r²SCAN+D4 gives Sc2CHF (P3m1) a ρ of 3.56 g/cm^3 and a formation energy ΔEcp relative to the most competing phases of 27 meV atom⁻¹.
r²SCAN+rVV10 gives Mg3O2(SeO3) (Pnma) a ρ of 4.07 g/cm^3, a formation energy ΔEcp relative to the most competing phases of 81 meV atom⁻¹ and an atomisation energy per atom of 4.77 eV/atom.
r2SCAN meta-GGA gives ZnBeO2 (I-42d) a ρ of 4.91 g/cm^3, a formation energy ΔEcp relative to the most competing phases of 43 meV atom⁻¹ and an atomisation energy per atom of 4.98 eV/atom.
r²SCAN+rVV10 gives a-Ta–Al–Bi–O (19.1 at.% Ta, 9.1 at.% Al, 4.2 at.% Bi and 67.6 at.% O) (remark: a learned potential made the glass) a mass density of 6.701 g/cm^3, a Young's modulus of 85.582 GPa, an avg. CN of cations of 5.234, an avg. bond length of 1.968 Å and a formation energy E_f of -2.891 eV/atom.
r2SCAN meta-GGA gives Sr3BO5 (I4/mcm) a ρ of 4.96 g/cm^3.
r2SCAN meta-GGA predicts that the Sc-Zr compound ScZr2 (Cmcm) has a ρ of 5.31 g/cm^3, a formation energy ΔEcp relative to the most competing phases of 8 meV atom⁻¹, an atomisation energy per atom of 5.14 eV/atom and a density of states at the Fermi energy of 0.82 per eV per atom.
r2SCAN meta-GGA predicts that Y5Si4 (P41212) has a ρ of 4.40 g/cm^3, a formation energy ΔEcp relative to the most competing phases of 11 meV atom⁻¹, an atomisation energy per atom of 5.20 eV/atom and a density of states at the Fermi energy of 0.79 per eV per atom. Experiment gives Y5Si4 (phase not stated) a density of 4.51 g/cm³ (X-ray).
r²SCAN+rVV10 gives RbCuGe2Te3 (P63/m) a ρ of 5.17 g/cm^3, a formation energy ΔEcp relative to the most competing phases of 84 meV atom⁻¹ and an atomisation energy per atom of 3.22 eV/atom.
r²SCAN+rVV10 predicts that amorphous Ta82Ba12Ti6 oxide (remark: a learned potential made the glass) has a mass density of 7.175 g/cm^3, a Young's modulus of 82.400 GPa, an avg. CN of cations of 5.978, an avg. bond length of 2.111 Å and a formation energy E_f of -3.102 eV/atom.
r²SCAN+rVV10 predicts that amorphous Si71B21Y8 oxynitride with 64% N (remark: a learned potential made the glass) has a mass density of 2.940 g/cm^3, a Young's modulus of 159.396 GPa, an avg. CN of cations of 3.933, an avg. bond length of 1.747 Å and a formation energy E_f of -1.700 eV/atom.
r2SCAN meta-GGA predicts that TlCo3O6 (thallium cobalt oxide) (C2/m) has a ρ of 6.99 g/cm^3 and an atomisation energy per atom of 4.51 eV/atom.
r²SCAN+rVV10 predicts that a-Hf–Si–La–O (19.9 at.% Hf, 8.2 at.% Si, 6.2 at.% La and 65.6 at.% O) (remark: a learned potential made the glass) has a mass density of 7.173 g/cm^3, a Young's modulus of 113.281 GPa, an avg. CN of cations of 5.912, an avg. bond length of 2.120 Å and a formation energy E_f of -3.565 eV/atom.
r²SCAN+rVV10 gives WNi3P5 (tungsten nickel phosphide) (Pm) a ρ of 7.20 g/cm^3, a formation energy ΔEcp relative to the most competing phases of 37 meV atom⁻¹, an atomisation energy per atom of 5.00 eV/atom and a density of states at the Fermi energy of 0.27 per eV per atom.
r²SCAN+U+rVV10 predicts that 2H-CuInO2 (P63/mmc) has a ρ of 6.44 g/cm^3 and a formation energy ΔEcp relative to the most competing phases of 15 meV atom⁻¹.
r2SCAN meta-GGA gives Zn2BeO3 (zinc beryllium oxide) (Cc) a ρ of 5.28 g/cm^3, a formation energy ΔEcp relative to the most competing phases of 36 meV atom⁻¹ and an atomisation energy per atom of 4.59 eV/atom.
r2SCAN meta-GGA gives ordered In0.5Ga0.5P0.25Sb0.25As0.5 (Pm) a ρ of 5.295 g/cm^3, an average distance from each atom to its closest neighbor of 2.509 Å, a unit-cell edge length a of 5.973 Å, a b-axis lattice constant of 4.212 Å, a cell parameter along the c axis of 8.372 Å and a ∠(a, c) of the conventional cell of 90.02 deg.